BiCuOSe (space group P4/nmm) was studied in HSE06+D3, where its volume of the conventional unit cell equals 131.1 Å³, its number of atoms in the cell equals 8 and its volume per atom equals 16.39 Å³.
Within DFT (PBE), UTa5Si3 (space group C222) is found to have a volume of the conventional unit cell (Z = 4) of 608.8 Å³ and a volume per atom of 16.91 Å³.
Within DFT (r2SCAN), Ba3ZrTi2O9 (space group P-3m1) is found to have a volume of the conventional unit cell (15 atoms) of 201.0 Å³.
Cs5PaS5 (space group C2) was studied in r2SCAN+rVV10, where its volume of the conventional unit cell (22 atoms) equals 844.4 Å³.
Within DFT (PBEsol), SO2 (space group P4_32_12) (remark: doubtful) is found to have a volume of the conventional unit cell (12 atoms) of 238.8 Å³.
Within MACE-MPA-0 (machine-learned potential), HfSnNO (space group R3m) is found to have a volume of the conventional unit cell (hexagonal axes, Z = 3) of 221.5 Å³.
Within PET-OMat-S (machine-learned potential), Y3Cu3Al2In (space group Amm2) is found to have a volume of the conventional unit cell (Z = 2) of 356.7 Å³.
Within r2SCAN+rVV10, In2Ga2Se3Te (space group Cm) is found to have a volume of the conventional unit cell of 454.4 Å³, a number of formula units Z of 2 and a volume per atom of 28.40 Å³.